AlB2-type TaB2 [P6/mmm], dilute vanadium-on-Ta substitution / DFT-r2SCAN (remark: with a chemical potential of -1.32 eV for the replaced atom) / dissolution energy from the elemental solute: -1.64 eV
La1 Ni1 Sn1 [Pnma], dilute Cu impurity / DFT-r2SCAN (remark: it replaces Ni; with a chemical potential of -0.09 eV for the replaced atom) / dissolution energy from the elemental solute: 0.00 eV
bcc Ta, dilute Ti impurity / DFT-r2SCAN (remark: it replaces Ta) / dissolution energy from the elemental solute: 0.23 eV / dissolution energy at saturation: 0.23 eV / ΔV: -1.0 Å³ per solute atom / vacancy–solute binding energy at the most strongly binding neighbor site: 0.22 eV